Computed values

SnO on Mo0.5W0.5Se2 by r²SCAN+rVV10 with HSE06 band edges (remark: this method failed a lab check: barrier for holes) => hole barrier from the lower sheet into the upper 0.731 eV
ZrSe3 on In2Se3-tet by r²SCAN+rVV10 with HSE06 band edges (remark: this method failed a lab check: barrier for holes) => hole barrier from the lower sheet into the upper 0.282 eV
PtSTe/SnS vdW heterojunction by r²SCAN+rVV10 with HSE06 band edges (remark: this method failed a lab check: barrier for holes) => hole barrier from the lower sheet into the upper -0.163 eV
InSe/CdI<sub>2</sub> vdW heterojunction by r²SCAN+rVV10 with HSE06 band edges (remark: this method failed a lab check: barrier for holes) => hole barrier from the lower sheet into the upper -0.211 eV
SnSe2 on PbI2 by r²SCAN+rVV10 with HSE06 band edges (remark: this method failed a lab check: barrier for holes) => hole barrier from the lower sheet into the upper -0.323 eV
HgI2 on GaS by r²SCAN+rVV10 with HSE06 band edges (remark: this method failed a lab check: barrier for holes) => hole barrier from the lower sheet into the upper -0.336 eV
ZrSe<sub>2</sub>/PtTe<sub>2</sub> vdW heterojunction by r²SCAN+rVV10 with HSE06 band edges (remark: unreliable, as it has next to no gap; this method failed a lab check: barrier for holes) => hole barrier from the lower sheet into the upper 1.17 eV
BiBrTe/PtTeS vdW heterojunction by r²SCAN+rVV10 with HSE06 band edges (remark: this method failed a lab check: barrier for holes) => hole barrier from the lower sheet into the upper -0.367 eV
PdS<sub>2</sub>/ZrSe<sub>2</sub> vdW heterojunction by r²SCAN+rVV10 with HSE06 band edges (remark: this method failed a lab check: barrier for holes) => hole barrier from the lower sheet into the upper 0.256 eV
WSeS on PtTeS by r²SCAN+rVV10 with HSE06 band edges (remark: this method failed a lab check: barrier for holes) => hole barrier from the lower sheet into the upper -0.518 eV
MgPSe<sub>3</sub>/SnS vdW heterojunction by r²SCAN+rVV10 with HSE06 band edges (remark: this method failed a lab check: barrier for holes) => hole barrier from the lower sheet into the upper 1.525 eV
ZrS<sub>2</sub>/phosphorene vdW heterojunction by r²SCAN+rVV10 with HSE06 band edges (remark: unreliable, as it has next to no gap; this method failed a lab check: barrier for holes) => hole barrier from the lower sheet into the upper 1.49 eV
phosphorene/HfS<sub>2</sub> vdW heterojunction by r²SCAN+rVV10 with HSE06 band edges (remark: this method failed a lab check: barrier for holes) => hole barrier from the lower sheet into the upper -1.401 eV
PtTeS/WSe<sub>2</sub> vdW heterojunction by r²SCAN+rVV10 with HSE06 band edges (remark: unreliable, as it has next to no gap; this method failed a lab check: barrier for holes) => hole barrier from the lower sheet into the upper 1.05 eV
MoSeTe on ZrS2 by r²SCAN+rVV10 with HSE06 band edges (remark: unreliable, as it has next to no gap; this method failed a lab check: barrier for holes) => hole barrier from the lower sheet into the upper -1.605 eV
SnS/In2Se3-tet vdW heterojunction by r²SCAN+rVV10 with HSE06 band edges (remark: this method failed a lab check: barrier for holes) => hole barrier from the lower sheet into the upper -0.383 eV
ZrS<sub>2</sub>/Mo<sub>0.75</sub>W<sub>0.25</sub>Se<sub>2</sub> vdW heterojunction by r²SCAN+rVV10 with HSE06 band edges (remark: this method failed a lab check: barrier for holes) => hole barrier from the lower sheet into the upper 1.40 eV
Sb2Te2Se on WS2 by r²SCAN+rVV10 with HSE06 band edges (remark: this method failed a lab check: barrier for holes) => hole barrier from the lower sheet into the upper -0.639 eV
PtTeSe/MoSeS vdW heterojunction by r²SCAN+rVV10 with HSE06 band edges (remark: this method failed a lab check: barrier for holes) => hole barrier from the lower sheet into the upper -0.624 eV
WTeS/MoTeS vdW heterojunction by r²SCAN+rVV10 with HSE06 band edges (remark: this method failed a lab check: barrier for holes) => hole barrier from the lower sheet into the upper -0.161 eV
MoS<sub>2</sub>/ZrS<sub>2</sub> vdW heterojunction by r²SCAN+rVV10 with HSE06 band edges (remark: this method failed a lab check: barrier for holes) => hole barrier from the lower sheet into the upper -0.745 eV